Calculated properties

When ScHfRuAl (P4mm) is calculated with DFT-r2SCAN, the imaginary dielectric function ε_2 (interband only) at 3 eV is 19 and the imaginary dielectric function ε_2 (interband only) at 5 eV is 11. We ran DFT-r2SCAN on Sr3PdAu2 (Cmmm) and found that its imaginary dielectric function ε_2 (interband only) at 0.5 eV is 28, its imaginary dielectric function ε_2 (interband only) at 0.75 eV is 6.6, its imaginary dielectric function ε_2 (interband only) at 1 eV is 3.4, its imaginary dielectric function ε_2 (interband only) at 1.25 eV is 6.6, its imaginary dielectric function ε_2 (interband only) at 1.5 eV is 15 and its imaginary dielectric function ε_2 (interband only) at 2 eV is 10. We ran DFT-r2SCAN on Y2ScGa2 (P4/mbm) and found that its imaginary dielectric function ε_2 (interband only) at 0.5 eV is 45, its imaginary dielectric function ε_2 (interband only) at 0.75 eV is 36, its imaginary dielectric function ε_2 (interband only) at 1 eV is 46, its imaginary dielectric function ε_2 (interband only) at 1.25 eV is 38, its imaginary dielectric function ε_2 (interband only) at 1.5 eV is 25 and its imaginary dielectric function ε_2 (interband only) at 2 eV is 10. We ran DFT-r2SCAN on Ca2Ni2Sn (C2/c) and found that its imaginary dielectric function ε_2 (interband only) at 0.5 eV is 55, its imaginary dielectric function ε_2 (interband only) at 0.75 eV is 31, its imaginary dielectric function ε_2 (interband only) at 1 eV is 29, its imaginary dielectric function ε_2 (interband only) at 1.25 eV is 26, its imaginary dielectric function ε_2 (interband only) at 1.5 eV is 20 and its imaginary dielectric function ε_2 (interband only) at 2 eV is 15. We ran DFT-r2SCAN on MgIn (I4_1/amd) and found that its imaginary dielectric function ε_2 (interband only) at 3 eV is 5.5 and its imaginary dielectric function ε_2 (interband only) at 5 eV is 1.0. We ran DFT-r2SCAN on V4GaGeN2 (P-6m2) and found that its imaginary dielectric function ε_2 (interband only) at 3 eV is 13 and its imaginary dielectric function ε_2 (interband only) at 5 eV is 13. When LaPdGaGe2 (I-4m2) is calculated with DFT-r2SCAN, the imaginary dielectric function ε_2 (interband only) at 0.5 eV is 68, the imaginary dielectric function ε_2 (interband only) at 0.75 eV is 47, the imaginary dielectric function ε_2 (interband only) at 1 eV is 49, the imaginary dielectric function ε_2 (interband only) at 1.25 eV is 37, the imaginary dielectric function ε_2 (interband only) at 1.5 eV is 26 and the imaginary dielectric function ε_2 (interband only) at 2 eV is 22. We ran DFT-r2SCAN on Sr2Pt3Sn (R-3m) and found that its imaginary dielectric function ε_2 (interband only) at 0.5 eV is 77, its imaginary dielectric function ε_2 (interband only) at 0.75 eV is 49, its imaginary dielectric function ε_2 (interband only) at 1 eV is 33, its imaginary dielectric function ε_2 (interband only) at 1.25 eV is 26, its imaginary dielectric function ε_2 (interband only) at 1.5 eV is 17 and its imaginary dielectric function ε_2 (interband only) at 2 eV is 12. When Ti2CrIn (P4/mmm) is calculated with DFT-r2SCAN, the imaginary dielectric function ε_2 (interband only) at 0.5 eV is 32, the imaginary dielectric function ε_2 (interband only) at 0.75 eV is 27, the imaginary dielectric function ε_2 (interband only) at 1 eV is 23, the imaginary dielectric function ε_2 (interband only) at 1.25 eV is 23, the imaginary dielectric function ε_2 (interband only) at 1.5 eV is 25 and the imaginary dielectric function ε_2 (interband only) at 2 eV is 25. We ran DFT-r2SCAN on WNi6Al (P4/mmm) and found that its imaginary dielectric function ε_2 (interband only) at 3 eV is 20 and its imaginary dielectric function ε_2 (interband only) at 5 eV is 7.0. When ScPtZn3 (Pm-3m) is calculated with DFT-r2SCAN, the imaginary dielectric function ε_2 (interband only) at 0.5 eV is 124, the imaginary dielectric function ε_2 (interband only) at 0.75 eV is 51, the imaginary dielectric function ε_2 (interband only) at 1 eV is 24, the imaginary dielectric function ε_2 (interband only) at 1.25 eV is 27, the imaginary dielectric function ε_2 (interband only) at 1.5 eV is 25 and the imaginary dielectric function ε_2 (interband only) at 2 eV is 14. When NbV3Mo4 (P4/mmm) is calculated with DFT-r2SCAN, the imaginary dielectric function ε_2 (interband only) at 3 eV is 22 and the imaginary dielectric function ε_2 (interband only) at 5 eV is 16. When Mn4NiIrAl2 (P-4m2) is calculated with DFT-r2SCAN, the imaginary dielectric function ε_2 (interband only) at 3 eV is 15 and the imaginary dielectric function ε_2 (interband only) at 5 eV is 8.0. We ran DFT-r2SCAN on AuGe5Se4 (I4/mmm) and found that its imaginary dielectric function ε_2 (interband only) at 3 eV is 19 and its imaginary dielectric function ε_2 (interband only) at 5 eV is 3.6. We ran DFT-r2SCAN on CaLa2RuC4 (C2/m) and found that its imaginary dielectric function ε_2 (interband only) at 3 eV is 7.6 and its imaginary dielectric function ε_2 (interband only) at 5 eV is 5.5. When Ta3Nb4Pd (Pmmm) is calculated with DFT-r2SCAN, the imaginary dielectric function ε_2 (interband only) at 3 eV is 16 and the imaginary dielectric function ε_2 (interband only) at 5 eV is 16. When HfIr2 (I41/amd) is calculated with DFT-r2SCAN, the imaginary dielectric function ε_2 (interband only) at 3 eV is 23 and the imaginary dielectric function ε_2 (interband only) at 5 eV is 15. We ran r²SCAN+U on rhombohedral PrNiO3 and found that its imaginary dielectric function ε_2 (interband only) at 0.5 eV is 4.0, its imaginary dielectric function ε_2 (interband only) at 0.75 eV is 4.7, its imaginary dielectric function ε_2 (interband only) at 1 eV is 6.8, its imaginary dielectric function ε_2 (interband only) at 1.25 eV is 7.7, its imaginary dielectric function ε_2 (interband only) at 1.5 eV is 5.7 and its imaginary dielectric function ε_2 (interband only) at 2 eV is 3.5. When Cs2Rb4Au2O (I4/mmm) is calculated with DFT-r2SCAN, the imaginary dielectric function ε_2 (interband only) at 3 eV is 0.89 and the imaginary dielectric function ε_2 (interband only) at 5 eV is 2.9. When TiMoGe4 (Cmmm) is calculated with DFT-r2SCAN, the imaginary dielectric function ε_2 (interband only) at 3 eV is 23 and the imaginary dielectric function ε_2 (interband only) at 5 eV is 15. When La2Rh5GaB2 (P4/mbm) is calculated with DFT-r2SCAN, the imaginary dielectric function ε_2 (interband only) at 3 eV is 15 and the imaginary dielectric function ε_2 (interband only) at 5 eV is 13. When HfNbIr2 (P4/mmm) is calculated with DFT-r2SCAN, the imaginary dielectric function ε_2 (interband only) at 0.5 eV is 49, the imaginary dielectric function ε_2 (interband only) at 0.75 eV is 24, the imaginary dielectric function ε_2 (interband only) at 1 eV is 19, the imaginary dielectric function ε_2 (interband only) at 1.25 eV is 17, the imaginary dielectric function ε_2 (interband only) at 1.5 eV is 14 and the imaginary dielectric function ε_2 (interband only) at 2 eV is 21. We ran r²SCAN+rVV10 on La4As3Te (Pmmm) and found that its imaginary dielectric function ε_2 (interband only) at 0.5 eV is 4.5, its imaginary dielectric function ε_2 (interband only) at 0.75 eV is 1.1, its imaginary dielectric function ε_2 (interband only) at 1 eV is 0.48, its imaginary dielectric function ε_2 (interband only) at 1.25 eV is 0.66, its imaginary dielectric function ε_2 (interband only) at 1.5 eV is 2.0 and its imaginary dielectric function ε_2 (interband only) at 2 eV is 6.5. We ran r²SCAN+rVV10 on Sb3Te (Cmcm) and found that its imaginary dielectric function ε_2 (interband only) at 3 eV is 5.2 and its imaginary dielectric function ε_2 (interband only) at 5 eV is 1.8. We ran DFT-r2SCAN on Ti9C2N4 (P-3c1) and found that its imaginary dielectric function ε_2 (interband only) at 3 eV is 13 and its imaginary dielectric function ε_2 (interband only) at 5 eV is 8.7. We ran DFT-r2SCAN on CaLaSn4 (Cmcm) and found that its imaginary dielectric function ε_2 (interband only) at 0.5 eV is 70, its imaginary dielectric function ε_2 (interband only) at 0.75 eV is 56, its imaginary dielectric function ε_2 (interband only) at 1 eV is 42, its imaginary dielectric function ε_2 (interband only) at 1.25 eV is 39, its imaginary dielectric function ε_2 (interband only) at 1.5 eV is 32 and its imaginary dielectric function ε_2 (interband only) at 2 eV is 25. When Ir6Sn5B2 (P-62m) is calculated with DFT-r2SCAN, the imaginary dielectric function ε_2 (interband only) at 3 eV is 13 and the imaginary dielectric function ε_2 (interband only) at 5 eV is 12. We ran DFT-r2SCAN on BaRhPdSi2 (I-4m2) and found that its imaginary dielectric function ε_2 (interband only) at 3 eV is 7.7 and its imaginary dielectric function ε_2 (interband only) at 5 eV is 6.0. We ran DFT-r2SCAN on Ba4CuAg3 (Pmm2) and found that its imaginary dielectric function ε_2 (interband only) at 3 eV is 6.0 and its imaginary dielectric function ε_2 (interband only) at 5 eV is 2.6. When NbPd4In (C2/m) is calculated with DFT-r2SCAN, the imaginary dielectric function ε_2 (interband only) at 0.5 eV is 67, the imaginary dielectric function ε_2 (interband only) at 0.75 eV is 44, the imaginary dielectric function ε_2 (interband only) at 1 eV is 33, the imaginary dielectric function ε_2 (interband only) at 1.25 eV is 26, the imaginary dielectric function ε_2 (interband only) at 1.5 eV is 23 and the imaginary dielectric function ε_2 (interband only) at 2 eV is 25. When Ta2VMo (Fm-3m) is calculated with DFT-r2SCAN, the imaginary dielectric function ε_2 (interband only) at 3 eV is 21 and the imaginary dielectric function ε_2 (interband only) at 5 eV is 14. We ran DFT-r2SCAN on La2ScPd4Si3 (P-4m2) and found that its imaginary dielectric function ε_2 (interband only) at 0.5 eV is 54, its imaginary dielectric function ε_2 (interband only) at 0.75 eV is 49, its imaginary dielectric function ε_2 (interband only) at 1 eV is 25, its imaginary dielectric function ε_2 (interband only) at 1.25 eV is 21, its imaginary dielectric function ε_2 (interband only) at 1.5 eV is 21 and its imaginary dielectric function ε_2 (interband only) at 2 eV is 12.